- Pb/InP (110) contact: r²SCAN with HSE06 band edges (remark: this method failed a lab check: a barrier's change between two contacts on one III–V crystal; this method failed a lab check: a barrier's change between two nitrides or other such compounds on Si or Ge) n-type Schottky barrier 0.541 eV, p-type Schottky barrier 0.795 eV
- Hf2Si/Si (111) contact, with interfacial Mo: r²SCAN with HSE06 band edges (remark: this method failed its lab check) n-type Schottky barrier 0.47 eV, p-type Schottky barrier 0.65 eV
- In (101)/La2O3 (0001) stack: r²SCAN+rVV10 with HSE06 band edges n-type Schottky barrier 1.69 eV
- Mg5Ga2 on 6H-SiC(000-1): r²SCAN with HSE06 band edges (remark: this method failed its lab check) n-type Schottky barrier 0.86 eV, p-type Schottky barrier 2.04 eV
- CoGa on Si(111): r²SCAN with HSE06 band edges (remark: this method failed its lab check) n-type Schottky barrier 0.48 eV, p-type Schottky barrier 0.64 eV
- Be (0001)/tetragonal zirconia-type ZrO2 (101) stack: r²SCAN+rVV10 with HSE06 band edges n-type Schottky barrier 1.43 eV
- TaSb2 (10-1)/ZnV2O6 (10-1) interface: r²SCAN+rVV10 with HSE06 band edges (remark: this method failed a lab check: a barrier's change between two metals on one substrate) n-type Schottky barrier 0.94 eV, p-type Schottky barrier 2.64 eV
- Ni3Si on Si(111), with segregated Sb: r²SCAN with HSE06 band edges (remark: this method failed its lab check) n-type Schottky barrier 0.38 eV, p-type Schottky barrier 0.74 eV
- Cmcm CaAg(001) on P63mc CdSe(10-10): r²SCAN+rVV10 with HSE06 band edges (remark: this method failed a lab check: a barrier's change between two metals on one substrate) n-type Schottky barrier -0.27 eV, p-type Schottky barrier 1.73 eV
- CrB4 (001)/TiO2 (101) (P42/mnm) interface: r²SCAN+rVV10 with HSE06 band edges (remark: this method failed a lab check: a barrier's change between two metals on one substrate) n-type Schottky barrier 0.552 eV, p-type Schottky barrier 2.82 eV
- Cmcm HfTe5(010) on P21/m Zn3Mo2O9(001): r²SCAN+rVV10 with HSE06 band edges (remark: this method failed a lab check: a barrier's change between two metals on one substrate) n-type Schottky barrier 1.97 eV, p-type Schottky barrier 2.44 eV
- Au (100)/ScN (100) interface: r²SCAN+rVV10 with HSE06 band edges (remark: this method failed a lab check: a barrier's change between two metals on one substrate) n-type Schottky barrier 0.295 eV, p-type Schottky barrier 0.628 eV
- La(001) on BaF2(111) (fluorite structure): r²SCAN+rVV10 with HSE06 band edges n-type Schottky barrier 1.48 eV
- ZrRh3 (111)/La4Ti3O12 (0001) interface: r²SCAN+rVV10 with HSE06 band edges (remark: this method failed a lab check: a barrier's change between two metals on one substrate) n-type Schottky barrier 0.60 eV, p-type Schottky barrier 3.89 eV
- Ag (100)/MgF2 (100) interface: r²SCAN+rVV10 with HSE06 band edges (remark: this method failed a lab check: a barrier's change between two metals on one substrate) n-type Schottky barrier 2.36 eV, p-type Schottky barrier 7.27 eV
- TiAl3 (112)/Sr3BiN (100) interface: r²SCAN+rVV10 with HSE06 band edges (remark: this method failed a lab check: a barrier's change between two metals on one substrate) n-type Schottky barrier 0.28 eV
- Au (001)/CeO2 (111) stack: r²SCAN+rVV10 with HSE06 band edges n-type Schottky barrier 0.95 eV
- Ti (10-10)/monoclinic ZrO2 (110) interface: r²SCAN+rVV10 with HSE06 band edges (remark: this method failed a lab check: a barrier's change between two metals on one substrate) n-type Schottky barrier 1.18 eV, p-type Schottky barrier 4.02 eV
- Pd2Ga/β-Ga2O3 (100) contact: r²SCAN with HSE06 band edges (remark: this method failed its lab check) n-type Schottky barrier 0.70 eV, p-type Schottky barrier 3.48 eV
- hexagonal La (0001)/AlGaN2 (010) [wurtzite (10-10)] interface: r²SCAN+rVV10 with HSE06 band edges (remark: this method failed a lab check: a barrier's change between two metals on one substrate) n-type Schottky barrier 1.75 eV, p-type Schottky barrier 2.64 eV
- NbO/AlN (0001) contact: r²SCAN with HSE06 band edges (remark: this method failed its lab check) n-type Schottky barrier 2.10 eV, p-type Schottky barrier 3.50 eV
- Hf5Si3 on Si(110), with segregated Sn: r²SCAN with HSE06 band edges (remark: this method failed its lab check) n-type Schottky barrier 0.38 eV, p-type Schottky barrier 0.74 eV
- Na on ZnS(110): r²SCAN with HSE06 band edges (remark: this method failed a lab check: a barrier's change between two contacts on one III–V crystal; this method failed a lab check: a barrier's change between two nitrides or other such compounds on Si or Ge) n-type Schottky barrier 0.388 eV, p-type Schottky barrier 2.97 eV
- Mg/InAs (001) contact: r²SCAN with HSE06 band edges (remark: this method failed a lab check: a barrier's change between two contacts on one III–V crystal; this method failed a lab check: a barrier's change between two nitrides or other such compounds on Si or Ge) n-type Schottky barrier -0.723 eV, p-type Schottky barrier 0.973 eV
- Cmcm TiSi2(001) on P-4m2 Si3Ge(210) [diamond structure (310)]: r²SCAN+rVV10 with HSE06 band edges (remark: this method failed a lab check: a barrier's change between two metals on one substrate) n-type Schottky barrier 0.34 eV, p-type Schottky barrier 0.48 eV
- ScIr2 on AlGaN2(10-10): r²SCAN with HSE06 band edges (remark: this method failed its lab check) n-type Schottky barrier 2.15 eV, p-type Schottky barrier 2.04 eV
- YB2 on Si(111): r²SCAN with HSE06 band edges (remark: this method failed its lab check) n-type Schottky barrier 0.40 eV, p-type Schottky barrier 0.72 eV
- Cr (100)/LiH (100) interface: r²SCAN+rVV10 with HSE06 band edges (remark: this method failed a lab check: a barrier's change between two metals on one substrate) n-type Schottky barrier 0.136 eV, p-type Schottky barrier 3.83 eV
- La3Se4/β-Ga2O3 (001) contact: r²SCAN with HSE06 band edges (remark: this method failed its lab check) n-type Schottky barrier -0.33 eV, p-type Schottky barrier 4.52 eV
- Ni3B (011)/rhombohedral GeTe (11-20) interface: r²SCAN+rVV10 with HSE06 band edges (remark: this method failed a lab check: a barrier's change between two metals on one substrate) n-type Schottky barrier 0.74 eV
- AuPb2 on AlN(000-1): r²SCAN with HSE06 band edges (remark: this method failed its lab check) n-type Schottky barrier 3.85 eV, p-type Schottky barrier 1.76 eV
- hexagonal Co (0001)/Na2Te (111) interface: r²SCAN+rVV10 with HSE06 band edges (remark: this method failed a lab check: a barrier's change between two metals on one substrate) n-type Schottky barrier -0.105 eV, p-type Schottky barrier 2.83 eV